First-principles data

We ran PET-OMAD-S (machine-learned potential) on Ba<sub>2</sub>AgB<sub>2</sub>S<sub>6</sub> [C2/m] and found that its unit cell volume is 490.3 Å³, its number of formula units Z is 2 and its volume per atom is 22.29 Å³. When Ba<sub>4</sub>RuO<sub>5</sub> [Immm] is calculated with r²SCAN, the unit cell volume (20 atoms) is 381.0 Å³. We ran r²SCAN on Ni3Fe2Pt [P1] and found that its cell volume is 71.55 Å³ and its number of atoms in the cell is 6. When Ni<sub>3</sub>Se<sub>8</sub> [R-3] is calculated with r²SCAN, the conventional cell volume (hexagonal axes) is 638.6 Å³ and the number of atoms in the cell is 33. When rock-salt CrN [Fm-3m] is calculated with PET-OMat-S (machine-learned potential) (remark: not the ground state), the unit cell volume is 70.35 Å³ and the number of formula units Z is 4. We ran PBEsol on W<sub>2</sub>Si<sub>3</sub>C<sub>5</sub> [P3m1] and found that its unit cell volume is 113.0 Å³ and its number of formula units Z is 1. We ran PBEsol on WNiP [P-62m] and found that its cell volume is 108.5 Å³ and its number of atoms in the cell is 9. We ran PBEsol on Ca<sub>6</sub>HfO<sub>8</sub> [Fm-3m] and found that its conventional cell volume is 850.8 Å³ and its number of formula units Z is 4. We ran PBEsol on In3Sn [Fm-3m] and found that its conventional cell volume is 416.4 Å³ and its number of formula units Z is 4. We ran MACE-MPA-0 (machine-learned potential) on Al<sub>6</sub>P<sub>2</sub>NAs<sub>3</sub> [P31m] and found that its cell volume is 236.1 Å³ and its number of atoms in the cell is 12. When CdSe [P4<sub>2</sub>/mnm] is calculated with r²SCAN, the unit cell volume is 242.6 Å³ and the number of atoms in the cell is 8. We ran r²SCAN on Pt<sub>10</sub>FeNi [P2/m] (remark: not the ground state) and found that its unit cell volume is 180.7 Å³ and its number of formula units Z is 1.